DFT results

RbBrF2 (space group P63/mmc)
functional: BLYP
remark: doubtful: it relaxed to a cell whose proportions differ from the given one's by over 8%
volume of the unit cell (8 atoms): 235.4 Å³
volume per atom: 29.42 Å³

Hf2NSe (space group Pmm2)
functional: MS2
conventional cell volume: 61.64 Å³
number of atoms in the cell: 4

rhombohedral Cr3N2 (space group R-3m, no. 166)
functional: SCAN+rVV10
unit-cell volume (hexagonal axes): 130.1 Å³
number of formula units Z: 3
volume per atom: 8.673 Å³

orthorhombic Rh2Re (space group Immm, no. 71)
functional: MACE-MPA-0 (machine-learned potential)
volume of the conventional unit cell: 85.72 Å³
number of atoms in the cell: 6
volume per atom: 14.29 Å³